HfMgN₂ in R3̄m, #166
functional: DFT (PBE)
calculated least direct gap: 2.34 eV

Be₄CaBaN₄ in P4/nbm, #125
functional: HSE06 hybrid DFT
calculated least direct gap: 2.78 eV

As₄OS₄ in C2/c, #15
functional: HSE06 hybrid DFT
calculated least direct gap: 2.39 eV

Ga₄GeSiTe₂ in P4̄2c, #112
functional: HSE06 hybrid DFT
calculated least direct gap: 1.18 eV

AlRbF₄ in Cmcm, #63
functional: r²SCAN+rVV10
calculated least direct gap: 7.25 eV

RbSrBeF5 in P3m1
functional: r2SCAN meta-GGA
calculated least direct gap: 7.77 eV

ScLiSe₂ in P3m1, #156
functional: r²SCAN+rVV10
calculated least direct gap: 2.37 eV

AgCuRb₂C₄ in P3̄m1, #164
functional: HSE06 hybrid DFT
calculated least direct gap: 3.75 eV
density: 2.49 g/cm³
energy above competing phases: 365 meV/atom

clinopyroxene InNaGe₂O₆
functional: HSE06 hybrid DFT
calculated least direct gap: 4.60 eV
density: 4.95 g/cm³
energy above competing phases: -16 meV/atom

SnNaF₃ in R3̄, #148
functional: HSE06 hybrid DFT
calculated least direct gap: 5.00 eV

Zn₃Mg₂Se₅ in R3m, #160
functional: HSE06 hybrid DFT
calculated least direct gap: 2.64 eV

Ca2BeP2 in Pbcm
functional: HSE06 hybrid DFT
calculated least direct gap: 1.64 eV

TiK₂S₃ in C2/c, #15
functional: HSE06 hybrid DFT
calculated least direct gap: 2.12 eV

SrSiF6 in R-3m
functional: PBE0
calculated least direct gap: 10.71 eV
density: 4.00 g/cm³
energy above competing phases: 9 meV/atom

Cd₂LiCsS₃ in Pmm2, #25
functional: HSE06 hybrid DFT
calculated least direct gap: 2.38 eV
density: 4.15 g/cm³
energy above competing phases: 78 meV/atom

Ba4Cd3O4S3 in P63mc
functional: HSE06 hybrid DFT
calculated least direct gap: 3.06 eV

SnCuLa₃S₇ in P6₃, #173
functional: HSE06 hybrid DFT
calculated least direct gap: 2.90 eV
calculated band gap with spin-orbit coupling: 2.86 eV

CeAgPO in R-3m
functional: HSE06 hybrid DFT
calculated least direct gap: 1.11 eV

W₂InRbO₈ in P3̄m1, #164
functional: HSE06 hybrid DFT
calculated least direct gap: 6.43 eV
density: 4.94 g/cm³
energy above competing phases: -26 meV/atom

PdS₆Br₂ in P1̄, #2
functional: HSE06 hybrid DFT
calculated least direct gap: 2.02 eV

SrSnF4 in P4/nmm
functional: HSE06 hybrid DFT
calculated least direct gap: 4.54 eV

Bi₂IrRhZr₂ in P4̄m2, #115
functional: HSE06 hybrid DFT
calculated least direct gap: 1.36 eV

LiH₆AsO₆ in P3, #143
functional: DFT (PBEsol)
calculated least direct gap: 4.36 eV

CdAsS₃ in C2/m, #12
functional: HSE06 hybrid DFT
calculated least direct gap: 2.89 eV

PbLa2Se4 in I-42d
functional: HSE06 hybrid DFT
calculated least direct gap: 2.54 eV
observed: PbLa2Se4 (I-43d): band gap 1.26 eV (p-type)

La₂Ca₃Ge₃O₁₂ in Ia3̄d, #230
functional: HSE06 hybrid DFT
calculated least direct gap: 4.78 eV

NaSbI₄ in C2/m, #12
functional: HSE06 hybrid DFT
calculated least direct gap: 2.13 eV
calculated band gap with spin-orbit coupling: 1.71 eV

EuHBr in P4/nmm, #129
functional: r2SCAN meta-GGA
calculated least direct gap: 0.71 eV

FeAsO₄ in I4₁md, #109
functional: HSE06 hybrid DFT
calculated least direct gap: 2.50 eV

MoCsAsO₆ in Pnma, #62
functional: HSE06 hybrid DFT
calculated least direct gap: 3.50 eV

BaZnCl4 in Pnna
functional: HSE06 hybrid DFT
calculated least direct gap: 6.27 eV

Ra2BiPaO6 in R-3
functional: HSE06 hybrid DFT
calculated least direct gap: 4.14 eV
density: 9.17 g/cm³